Bi2TeO6 [#14], Te_i center, μi fixed by the host's decomposition phases / r2SCAN with HSE06 band edges (remark: further charges may be stable) / formation energy at the VBM for charge state +4: -4.29 eV / formation energy at the VBM for charge state +3: -1.71 eV / formation energy at the VBM for charge state +2: -0.01 eV / formation energy at the VBM for charge state +1: 2.65 eV / formation energy at the VBM for charge state 0: 5.54 eV / formation energy at the VBM for charge state -1: 9.55 eV
K2PtCl3F [#38] / r2SCAN+rVV10 / V/N: 24.4 Å³ per atom
YTiIr [#129] / r²SCAN / absorption cross section per unit volume of a small sphere in water from 400 to 700 nm: 14 μm²/μm³ / absorption cross section per unit volume of a small sphere in water from 700 to 1350 nm: 6.6 μm²/μm³
Rb3SeO4H [#215] / MACE-MPA-0 (machine-learned potential) / polycrystalline longitudinal sound velocity: 3.820 km/s / S-wave velocity of the polycrystalline material: 2.029 km/s / Debye temperature from elastic constants: 239.1 K
Y4SnTe2S [#74] / r2SCAN+rVV10 / heat of formation: -1.60 eV per atom
Li4VBr6F [#8] / r2SCAN+U+rVV10 / DOS effective mass md* of the conduction band: 12 m0 / NC (300 K): 1e+21 cm⁻³ / energy separation to the next conduction band of the same spin: 1.13 eV / hole effective mass: 7.6 m0 / hole DOS mass mdh: 5.8 m0 / NV (300 K): 3.5e+20 cm⁻³
CdZnSn2Sb4 [#82] / HSE06, intrinsic part, bands filled at 300 K / intrinsic spin Hall conductivity calculated with HSE06: -2 ħ/e S/cm / unconventional spin Hall conductivity (HSE06, spin polarisation along the spin flow): 0 ħ/e S/cm
FrBiMnCl6 [#149] / r2SCAN+U+rVV10 / local magnetic moment on Mn: 4.50 μ_B
hexagonal Mg(0001)/rhombohedral NaYS2(0001), lattice match 4 / r2SCAN+rVV10 (remark: this method failed a lab check: work of separation) / ideal work of separation: 0.409 J m⁻²
AgAlP2S6 [#43], hole self-trapping / r²SCAN / energy gain upon self-trapping: 0.26 eV / energy level above the valence band maximum: 0.78 eV / lattice distortion energy: 0.52 eV
BaPd5Ga2 [#71] / r²SCAN / L*: 80 / colour parameter a*: 2 / CIELAB b*: -2 / C*ab: 3
Y3CuGeS7 [#173], v_Cu center / r2SCAN with HSE06 band edges / charge-state transition level (-/+) referenced to the VBM: 0.31 eV / charge-state transition level (-/+) under the CBM: 2.55 eV